## RuCoBa2O6 (space group I4/mmm)
r2SCAN+U results
conventional cell volume: 259.6 Å³
number of atoms in the cell: 20

## SrCuZnF7 (space group P21/c)
HSE06 hybrid DFT results
unit cell volume (Z = 4): 512.0 Å³